Computed values

Br3 Cs2 Rb1 (P-3m1, No. 164) by r²SCAN+rVV10 → V_zz(Cs) -1.61 ×10²¹ V/m², EFG asymmetry parameter η at the Cs site 0.00, abs(C_Q) for Cs 0.134 MHz, highest zero-field quadrupole resonance frequency of the Cs nuclei 0.029 MHz, V_zz(Rb) 1.22 ×10²¹ V/m², EFG asymmetry parameter η at the Rb site 0.00
C17H17ClO4 (P-1) by r²SCAN+rVV10 → V_zz(Cl) 34.8 ×10²¹ V/m², EFG asymmetry parameter η at the Cl site 0.17, abs(C_Q) for Cl 68.8 MHz, highest zero-field quadrupole resonance frequency of the Cl nuclei 34.6 MHz